DFT results

Within r2SCAN+rVV10, Pm-3m Ti3InN(110) on P63/mmc WS2(0001) (remark: this method failed a lab check: work of separation) is found to have a work of interfacial separation of 1.80 J m⁻².

Within HSE06 hybrid DFT, the platinum–tellurium complex (Pt$_{Si}$–Te$_{Si}$) in diamond cubic silicon is found to have an E$_{bind}$ for Pt$_{Si}^{0}$ + Te$_{Si}^{2+}$ -> (Pt$_{Si}$–Te$_{Si}$)$^{2+}$ (> 0 is attractive) of 0.83 eV, an E$_{bind}$ for Pt$_{Si}^{0}$ + Te$_{Si}^{1+}$ -> (Pt$_{Si}$–Te$_{Si}$)$^{1+}$ (> 0 is attractive) of 1.30 eV and an E$_{bind}$ for Pt$_{Si}^{1-}$ + Te$_{Si}^{1+}$ -> (Pt$_{Si}$–Te$_{Si}$)$^{0}$ (> 0 is attractive) of 1.51 eV.

diphosphorus trisulfide in P2$_1$/c was studied in r2SCAN+rVV10, where its out-of-plane distance between a layer's outermost nuclei equals 2.40 Å, its d$_{interlayer}$ (bulk) equals 4.80 Å and its shortest interatomic distance between layers equals 3.32 Å.

C$_6$H$_8$N$_2$O$_2$Te in P2$_1$/c was studied in HISS, where its theoretical direct band gap equals 3.223 eV and its m$_h$* (harmonic average over directions) equals 5.111 mₑ.

glaserite-type thallium(I) molybdate was studied in r2SCAN meta-GGA, where its electron effective mass equals 2.10 mₑ.

CaAlSi$_2$ in P$\bar{3}$m1 was studied in r2SCAN meta-GGA (remark: metallic, and in good metals electrons carry most of the heat), where its K/μ equals 1.59, its P-wave velocity V$_P$ equals 6.93 km/s, its shear wave velocity equals 4.05 km/s, its Debye sound velocity v$_D$ equals 4.49 km/s, its T$_D$ equals 484 K and its minimum lattice thermal conductivity κ$_{min}$ equals 1.1 W/mK.

Within r2SCAN with HSE06 band edges, a magnesium vacancy in wolframite-type magnesium molybdate (in the growth that favours it most) (remark: further charges may be stable) is found to have a formation energy (E$_F$ = E$_g$/2) of 2.51 eV.

Within r2SCAN meta-GGA, LaPdPt2Ga2 in Cmmm is found to have a volume of 18.3 A^3/atom.

Within r2SCAN+D3(BJ), a 2D sheet of YBiO$_2$I$_2$ in P4mm (3 layers) (remark: doubtful) is found to have a surface EA of 4.96 eV.

Within r2SCAN meta-GGA, Fr2Al2As2O7 in Imm2 is found to have an energy above the convex hull of 0.0 meV atom⁻¹, a density of 5.04 g/cm³ and a ΔE$_f$ with SOC of -2.290 eV/atom.

Within BEEF-vdW, L12 Cu$_3$Al is found to have a volume of 12.8 A^3/atom.

amorphous SbTeSe (atomic ratio Sb:Te:Se = 22:59:19) was studied in r2SCAN+rVV10 (remark: a learned potential made the glass), where its density equals 5.685 g/cm³, its elastic modulus (E) equals 21.336 GPa, its ⟨CN⟩ equals 2.487, its average bond length d$_{avg}$ equals 2.802 Å and its formation energy E$_f$ equals 0.007 eV/atom.

Na3Fe(AsO4)(BO3) in P21/m was studied in r2SCAN+U, where its theoretical minimum direct energy gap equals 2.30 eV.

Within r2SCAN+rVV10, Cs3Y2Br9 in R-3c is found to have a B$_0$ of 16 GPa.

Within r2SCAN meta-GGA, Fe4RuIr3 in I4/mmm is found to have a maximum ρλ over the transport axes of 25.1 ×10⁻¹⁶ Ω m².

stannite copper magnesium tin selenide was studied in r2SCAN meta-GGA, where its energy above the convex hull equals 20 meV atom⁻¹, its E$_{coh}$ per atom equals 3.47 eV/atom, its density equals 5.06 g/cm³ and its ΔE$_f$ with SOC equals -0.614 eV/atom. Experiment gives it a density of 5.188 g/cm³ (tetragonal, directly measured density).

Within r2SCAN with HSE06 band edges, lithium on the strontium site in SrZnF$_4$ in I4$_1$/a is found to have a (1+/0) level relative to the valence band maximum of 0.89 eV, a donor ionization energy (1+/0) of 6.71 eV, an acceptor ionization energy (0/1-) of 0.96 eV and a (0/1-) level's depth below the conduction band minimum of 6.64 eV.

KLiInAs in R3m was studied in MACE-MPA-0 (machine-learned potential), where its single-crystal elastic constant C44 equals 7.80 GPa, its Hill-averaged Poisson ratio equals 0.282, its longitudinal sound velocity v$_l$ (polycrystalline) equals 3.216 km/s, its S-wave velocity of the polycrystalline material equals 1.772 km/s and its Debye temperature from elastic constants equals 191.7 K.

Si2GeC3 in Cm (+0.8% biaxial strain in the (100) plane) was studied in GFN1-xTB (tight binding), where its m$_h$* (harmonic average over directions) equals 0.872 mₑ.

Within HSE06 hybrid DFT, FrCu3SeS in P3m1 is found to have a theoretical minimum direct energy gap of 2.65 eV, a theoretical band gap in the presence of spin-orbit coupling of 2.58 eV and a theoretical lowest direct bandgap including spin-orbit interaction of 2.60 eV.

Within r2SCAN+U, Li$_3$FeSiO$_5$ in Pna2$_1$ is found to have an EFG V$_{zz}$ (Fe) of -3.26 ×10²¹ V/m², an EFG asymmetry parameter η at the Fe site of 0.64, an EFG V$_{zz}$ (Si) of -3.35 ×10²¹ V/m² and an EFG asymmetry parameter η at the Si site of 0.83.

Within r2SCAN+U, CaFeO$_2$Cl in C2/m is found to have an electron effective mass along the a axis of 21 mₑ and an electron m* (∥ b) of 40 mₑ.

BaSrAuSi$_3$ in Fmmm was studied in r2SCAN meta-GGA (remark: metallic, and in good metals electrons carry most of the heat), where its K/μ equals 1.40, its P-wave velocity V$_P$ equals 4.77 km/s, its shear wave velocity equals 2.89 km/s, its Debye sound velocity v$_D$ equals 3.19 km/s, its T$_D$ equals 325 K and its minimum lattice thermal conductivity κ$_{min}$ equals 0.69 W/mK.

Cu3TaTe4 in P-43m was studied in r2SCAN+rVV10 and r2SCAN, where its α$_e$ equals 0.113, its E$_b$ (electron polaron) equals 2.0 meV, its effective mass of the electron polaron equals 0.98 mₑ, its hole Fröhlich parameter α$_h$ equals 0.076, its stabilisation energy of the hole polaron equals 1.4 meV and its polaron-renormalized hole effective mass equals 0.54 mₑ.

Within r2SCAN+rVV10 shifted to the HSE06 gap, ordered CdTe$_{0.5}$S$_{0.5}$ in I$\bar{4}$2d is found to have a n(E ⊥ c) at 589 nm of 2.81 and a refractive index n in the crystallographic c direction at λ = 589 nm of 2.78.

Cs$_5$KAsI$_3$ in P4/nmm was studied in r2SCAN+rVV10, where its theoretical minimum direct energy gap equals 1.27 eV.

Al3NPAs in Imm2 (at 2.5 GPa) was studied in r2SCAN meta-GGA, where its lowest optical-branch frequency at the BZ center (negative for an imaginary mode) equals 109.5 cm^-1, its lattice thermal conductivity (κ$_{xx}$ + κ$_{yy}$ + κ$_{zz}$)/3 at room temperature equals 27.79 W/mK and its average lattice thermal conductivity of the isotopically pure crystal at room temperature equals 27.79 W/mK.

LiRu$_2$B$_2$ in P4/mbm was studied in r2SCAN meta-GGA, where its reflectance at 450 nm equals 49 %, its reflectance at 550 nm equals 54 %, its reflectance at 633 nm equals 54 % and its reflectance at 650 nm equals 54 %.

Sr$_2$Ca$_3$Si$_2$N$_6$ in C2/c was studied in r2SCAN+U ΔSCF, scaled to measurement, where its estimated lowest 4f→5d absorption energy of Ce³⁺ equals 1.76 eV.

Within r2SCAN meta-GGA, LaPt$_2$Ga$_2$ in I4/mmm is found to have an interband ε$_2$ at 0.5 eV of 57, an interband ε$_2$ at 0.75 eV of 34, an interband ε$_2$ at 1 eV of 25, an interband ε$_2$ at 1.25 eV of 22, an interband ε$_2$ at 1.5 eV of 19 and an interband ε$_2$ at 2 eV of 12.

O vacancy in rhombohedral YOF in R-3m was studied in r2SCAN with HSE06 band edges (remark: further charges may be stable), where its E$_{ZPL}$ (hole capture, initial charge +1) equals 4.39 eV, its relaxation energy for hole capture in charge state +1 equals 1.87 eV, its mean phonon energy E$_{ph}$ for capture of a hole by the +1 charge state equals 41 meV, its lower limit on the Huang–Rhys factor for hole capture by a center of charge +1 equals 45.5, its classical energy barrier for hole capture by multiphonon emission at charge +1 equals 0.85 eV and its luminescence band maximum for radiative capture of a hole by the defect with charge +1 equals 2.52 eV.

Within r2SCAN meta-GGA, Ba$_3$Ag$_2$Zn in Pnma is found to have a maximum ρλ over the transport axes of 50.4 ×10⁻¹⁶ Ω m².